Simulation summary

Ba$_3$V$_{1.8}$Nb$_{0.2}$O$_8$ in R-3m, random substitutional alloy
functional: HSE06
energy gap E$_g$ from the VBM to the CB valley at k ≈ (0.42, 0, 0.93): 5.45 eV
E$_g$ to the CB edge at Γ: 5.67 eV
energy gap to the conduction band edge at the zone-boundary point k = (0, 0.5, 1): 5.67 eV